Calculated properties

Crystal  Symmetry  System  Theory  Result
PtGe2  Pnnm  -  r2SCAN meta-GGA  solar absorptance αs (flat surface) 50 %; plasmonic quality factor −ε1/ε2 at 633 nm 0.00; reflectance at 633 nm 41 %; T_vis (daylight, 10 nm thick film) 28 %; difference in reflectivity between polarization directions at a wavelength of 633 nm 11 points; ωp,mid/ωp,max (principal values) 0.75
K2WReO6  Fm-3m  -  r²SCAN+U  mean atomic volume 12 Å3/atom
Ca3Lu4O9  C2/m  -  r2SCAN meta-GGA  shear modulus G 65.4 GPa; elastic modulus 170 GPa
Hg2NbCl7  Cc  temperature: 300, bands: hse06, carriers: holes, doping: 19  strained cells' levels (r²SCAN, without spin-orbit coupling)  hole deformation potential 2.4 eV